Computed values

crystal	symmetry	theory	remark	result
Cs4Ge(P2Se6)2	Pca21	PBE	it relaxed far from the starting structure	cell volume (Z = 4) 3055 Å³
SnC	R-3m	PBEsol	-	unit cell volume (hexagonal axes, 12 atoms) 196.3 Å³
Sr2SnI6	C2/m	r2SCAN+rVV10	-	conventional cell volume (18 atoms) 791.1 Å³
Rb3Ca2PuO6	C2/m	r2SCAN+U	-	unit cell volume (Z = 2) 410.4 Å³
Zn5SSe4	I-4	r2SCAN+D3(BJ)-ATM	-	unit-cell volume 436.0 Å³; number of atoms in the cell 20
Ti5W	P4/mmm	HISS	-	conventional cell volume (6 atoms) 102.2 Å³
CaLa8S12	Cc	r2SCAN	-	cell volume (Z = 4) 2006 Å³
beta-Bi2Pd	-	PET-OMat-S (machine-learned potential)	-	cell volume 154.2 Å³; number of atoms in the cell 6
BAl2P3	Immm	r2SCAN	-	unit cell volume 169.6 Å³; number of atoms in the cell 12; volume per atom 14.13 Å³
LuIn2	P6/mmm	PBEsol	-	unit cell volume 70.33 Å³; number of atoms in the cell 3
InAl11O17	P63/mmc	r2SCAN	-	unit-cell volume 620.0 Å³; number of formula units Z 2
In2GaBSb4	Pmm2	PET-OMAD-S (machine-learned potential)	-	unit cell volume (8 atoms) 225.8 Å³; volume per atom 28.23 Å³
β-palladium hydride	-	LDA	-	unit cell volume (Z = 4) 65.92 Å³
C3H7NO2Se	P212121	r2SCAN+D3(BJ)-ATM	-	volume of the unit cell (Z = 4) 539.7 Å³
Nd3CuO	Cmcm	r2SCAN	-	volume of the conventional unit cell (20 atoms) 455.6 Å³
Co4CdB4Pb	Cmmm	PET-OMat-S (machine-learned potential)	-	volume of the unit cell (Z = 2) 223.6 Å³
B5N2PAs2	R3m	r2SCAN	-	unit-cell volume (hexagonal axes) 304.8 Å³; number of atoms in the cell 30
antimony triselenide	C2/m	PET-OMAD-S+D3(BJ) (machine-learned potential)	-	unit cell volume (20 atoms) 485.1 Å³
LaRu2Ge2	I4/mmm	r2SCAN	-	unit-cell volume (Z = 2) 188.2 Å³
AuO	P42/mmc	PET-OMAD-S (machine-learned potential)	-	unit cell volume 58.96 Å³; number of atoms in the cell 4
BaPbW2O8	I-4m2	r2SCAN+rVV10	-	volume of the conventional unit cell 432.7 Å³; number of formula units Z 2
Ag2WTe4	I-42m	rev-vdW-DF2	-	unit-cell volume (Z = 2) 445.6 Å³; volume per atom 31.83 Å³
Ti2PoO6	P-31m	HSE06	-	unit cell volume (Z = 1) 106.1 Å³
Ni5Cu7	Cmmm	SevenNet-l3i5 (machine-learned potential)	-	unit-cell volume 269.7 Å³; number of atoms in the cell 24